Within DFT (r2SCAN), Hf6CrTe2 (#189) is found to have an average net Bader charge per Hf atom of 0.82 e, an average net Bader charge per Cr atom of -1.53 e and an average net Bader charge per Te atom of -1.70 e.
Ca3Co2O6 (#15) was studied in r2SCAN+U, where its average net Bader charge per Ca atom equals 1.58 e, its average net Bader charge per Co atom equals 1.51 e and its average net Bader charge per O atom equals -1.29 e.
Co3TeO8 (P1) was studied in r2SCAN+U, where its average net Bader charge per Co atom equals 1.62 e, its average net Bader charge per Te atom equals 3.46 e and its average net Bader charge per O atom equals -1.04 e.
RbC10 (#204) was studied in DFT (r2SCAN), where its average net Bader charge per Rb atom equals 0.83 e and its average net Bader charge per C atom equals -0.08 e.
ordered Ba0.75Sr0.25Pd2 (#160) was studied in DFT (r2SCAN), where its average net Bader charge per Ba atom equals 1.16 e, its average net Bader charge per Sr atom equals 1.35 e and its average net Bader charge per Pd atom equals -0.60 e.
FeV3O8 (#8) was studied in r2SCAN+U, where its average net Bader charge per Fe atom equals 1.95 e, its average net Bader charge per V atom equals 2.26 e and its average net Bader charge per O atom equals -1.09 e.
Within DFT (r2SCAN), Nb3CSe3 (#11) is found to have an average net Bader charge per Nb atom of 1.52 e, an average net Bader charge per C atom of -1.91 e and an average net Bader charge per Se atom of -0.88 e.
SiO2 (P-1) was studied in DFT (r2SCAN), where its average net Bader charge per Si atom equals 3.37 e and its average net Bader charge per O atom equals -1.68 e.